{"formula": "GaAlBSbP2", "sg": "C2", "xc": "r2SCAN", "P–neighbour distance averaged over the 4 closest atoms [Å]": 2.266, "Sb–neighbour distance averaged over the 4 closest atoms [Å]": 2.513}